Calculated properties

compound, space group, theory, remark, result, experiment
AuCuMg3Y2, "P1, No. 1", PBEsol, -, cell volume per atom 22.6 A^3/atom, -
La2Zr2O7, Cmc21, r2SCAN, -, E above hull 70 meV/atom; cohesive energy 7.29 eV atom⁻¹; D_calc 5.83 g/cm3, "La2Zr2O7 (pyrochlore, Fd-3m): density 6 g/cm³ (theoretical density from XRD lattice parameter, X-ray diffraction)"
RbEr2Cu3Se5, Cmcm, r2SCAN, -, mh* along a 0.33 mₑ; hole effective mass along [001] 1.1 mₑ; hole effective mass along the b axis 2.8 mₑ, -
NpPb2Rb3Te6, "C2/m, No. 12", r2SCAN+rVV10, -, maximum integrated spin magnetization within an atomic sphere 3.24 Bohr magnetons, -
AgCl6LuRb2, "Fm-3m, No. 225", r2SCAN+rVV10, -, average atomic basin volume of rubidium from Bader analysis 30.3 Å³; average atomic basin volume of silver from Bader analysis 18.1 Å³; average atomic basin volume of lutetium from Bader analysis 12.9 Å³; average atomic basin volume of chlorine from Bader analysis 32.3 Å³, -
C14H20Cl2N2Na2O7S2, "C2, No. 5", r2SCAN and r2SCAN+rVV10, signs depend on the cell's orientation, Pockels tensor component r52 -0.03 pm/V; Pockels tensor component r12 0.03 pm/V, -
marcasite-type FeSe2, Pnnm, OFR2, -, magnetic moment per atom 0.00 μ_B/atom, -